DFT results

HfPd12Cu6 (R-3) by DFT-r2SCAN => energy above hull 40 meV/atom, cohesive energy 4.40 eV/atom, states at Fermi level 0.41 per eV per atom, unenhanced Sommerfeld coefficient 18.6 mJ/(mol K²), density 11.31 g/cm³, formation energy with spin-orbit coupling -0.243 eV/atom
orthorhombic Pd1 Rh1 Si2 (Pmc2$_{1}$) by DFT-r2SCAN => energy above hull 0.0 meV/atom, cohesive energy 5.43 eV/atom, states at Fermi level 0.25 per eV per atom, unenhanced Sommerfeld coefficient 2.32 mJ/(mol K²), density 7.74 g/cm³
Sr2YZrO6 (P21/c) by DFT-r2SCAN => energy above hull 108 meV/atom, cohesive energy 6.32 eV/atom, states at Fermi level 0.66 per eV per atom, unenhanced Sommerfeld coefficient 15.4 mJ/(mol K²), density 5.06 g/cm³
tetragonal Ca2 Pd1 Pt1 (P4/mmm) by DFT-r2SCAN => energy above hull 30 meV/atom, cohesive energy 4.29 eV/atom, states at Fermi level 0.23 per eV per atom, unenhanced Sommerfeld coefficient 2.20 mJ/(mol K²), density 7.52 g/cm³, formation energy with spin-orbit coupling -0.771 eV/atom
tetragonal Au1 B2 Rh5 Sc2 (P4/mbm) by DFT-r2SCAN => energy above hull 24 meV/atom, cohesive energy 5.86 eV/atom, states at Fermi level 0.46 per eV per atom, unenhanced Sommerfeld coefficient 10.9 mJ/(mol K²), density 9.97 g/cm³, formation energy with spin-orbit coupling -0.754 eV/atom
tetragonal Co2 Pd1 Sc5 (I4/mcm) by DFT-r2SCAN => energy above hull 55 meV/atom, cohesive energy 4.55 eV/atom, states at Fermi level 0.73 per eV per atom, unenhanced Sommerfeld coefficient 13.76 mJ/(mol K²), density 4.97 g/cm³
tetragonal Mo1 Rh6 Ti1 (P4/mmm) by DFT-r2SCAN => energy above hull 0.0 meV/atom, cohesive energy 5.85 eV/atom, states at Fermi level 0.50 per eV per atom, unenhanced Sommerfeld coefficient 9.36 mJ/(mol K²), density 11.31 g/cm³
monoclinic Ag3 Br2 F6 Pb1 (C2/m) by DFT-r2SCAN => energy above hull 24 meV/atom, cohesive energy 2.98 eV/atom, states at Fermi level 0.38 per eV per atom, unenhanced Sommerfeld coefficient 10.7 mJ/(mol K²), density 6.02 g/cm³, formation energy with spin-orbit coupling -1.344 eV/atom
cubic Bi1 In1 Sn1 (F$\bar{4}$3m) by r2SCAN+rVV10 => energy above hull 178 meV/atom, cohesive energy 2.73 eV/atom, states at Fermi level 0.37 per eV per atom, unenhanced Sommerfeld coefficient 2.61 mJ/(mol K²), density 7.43 g/cm³, formation energy with spin-orbit coupling 0.140 eV/atom
AgPd2S4 (Fd-3m) by DFT-r2SCAN => energy above hull 67 meV/atom, cohesive energy 3.52 eV/atom, states at Fermi level 0.69 per eV per atom, unenhanced Sommerfeld coefficient 11.41 mJ/(mol K²), density 5.53 g/cm³
orthorhombic Au5 Mg2 Rh1 (Pbam) by DFT-r2SCAN => energy above hull 0.0 meV/atom, cohesive energy 3.65 eV/atom, states at Fermi level 0.21 per eV per atom, unenhanced Sommerfeld coefficient 4.00 mJ/(mol K²), density 14.26 g/cm³, formation energy with spin-orbit coupling -0.426 eV/atom
KEuGeSe4 (P21/m) by r2SCAN+rVV10 => energy above hull 13 meV/atom, cohesive energy 3.79 eV/atom, states at Fermi level 0.58 per eV per atom, unenhanced Sommerfeld coefficient 9.59 mJ/(mol K²), density 4.89 g/cm³
Ti5Nb5As6 (Amm2) by DFT-r2SCAN => energy above hull 58 meV/atom, cohesive energy 5.34 eV/atom, states at Fermi level 0.57 per eV per atom, unenhanced Sommerfeld coefficient 21.4 mJ/(mol K²), density 7.43 g/cm³
hexagonal Pd1 Sc3 Te2 Zr3 (P$\bar{6}$2m) by DFT-r2SCAN => energy above hull 61 meV/atom, cohesive energy 4.94 eV/atom, states at Fermi level 0.70 per eV per atom, unenhanced Sommerfeld coefficient 14.85 mJ/(mol K²), density 6.40 g/cm³, formation energy with spin-orbit coupling -0.733 eV/atom
tetragonal Ga1 Pd6 W1 (P4/mmm) by DFT-r2SCAN => energy above hull 69 meV/atom, cohesive energy 4.66 eV/atom, states at Fermi level 0.51 per eV per atom, unenhanced Sommerfeld coefficient 9.68 mJ/(mol K²), density 12.54 g/cm³, formation energy with spin-orbit coupling -0.231 eV/atom
orthorhombic Cu5 Mg1 Zn2 (Immm) by DFT-r2SCAN => energy above hull 90 meV/atom, cohesive energy 3.04 eV/atom, states at Fermi level 0.29 per eV per atom, unenhanced Sommerfeld coefficient 5.52 mJ/(mol K²), density 7.56 g/cm³